We ran SevenNet-0 (machine-learned potential) on Pd3PtFe4 (No. 12) and found that its bulk modulus is 121 GPa. When Rh5Pt3 (P4/mmm) is calculated with r²SCAN, the bulk modulus is 269 GPa. When Cu3Na2O4 (No. 62) is calculated with r²SCAN, the bulk modulus is 44 GPa. We ran r²SCAN+rVV10 on C3H5NO3 (No. 14) and found that its bulk modulus is 20 GPa. When GaCu4Sr2Ge3 (No. 115) is calculated with r²SCAN, the bulk modulus is 79 GPa. When Tb4SiBr6 (No. 55) is calculated with r²SCAN+rVV10, the bulk modulus is 21 GPa. We ran PBEsol on NiPbF6 (R-3) and found that its bulk modulus is 30 GPa. When W2MnYO8 (No. 2) is calculated with r²SCAN+U, the bulk modulus is 139 GPa. When In3Eu8 (No. 2) is calculated with r²SCAN, the bulk modulus is 23 GPa. We ran r²SCAN on Sc4CON2 (No. 139) and found that its bulk modulus is 195 GPa. When Pt6MnZn5 (No. 71) is calculated with r²SCAN (remark: not the ground state), the bulk modulus is 193 GPa. When MoTiB3 (No. 63) is calculated with r²SCAN, the bulk modulus is 291 GPa. We ran r²SCAN on GaIr2SrGe (No. 129) and found that its bulk modulus is 135 GPa. We ran r²SCAN+rVV10 on InSr3O (No. 221) and found that its bulk modulus is 44 GPa. When Rh4CaGe2 (No. 136) is calculated with r²SCAN, the bulk modulus is 166 GPa. We ran r²SCAN on SnMg2SiAs4 (No. 82) and found that its bulk modulus is 59 GPa. We ran PBEsol on W5GeSi4 (No. 123) and found that its bulk modulus is 242 GPa. When Nb14CoAl6C7 (P63/m) is calculated with r²SCAN, the bulk modulus is 183 GPa. When K2ZrClI3Br2 (Cm) is calculated with PBE0, the bulk modulus is 6 GPa. When LiSi2Sb3 (No. 44) is calculated with SevenNet-l3i5 (machine-learned potential), the bulk modulus is 39 GPa. We ran r²SCAN on InAu3Ag6 (No. 11) and found that its bulk modulus is 109 GPa. We ran vdW-DF2 on In2Au (No. 225) and found that its bulk modulus is 26 GPa. When La4BaSi3O13 (No. 173) is calculated with r²SCAN, the bulk modulus is 121 GPa. We ran r²SCAN on SnIn2ZnF6 (No. 148) and found that its bulk modulus is 48 GPa.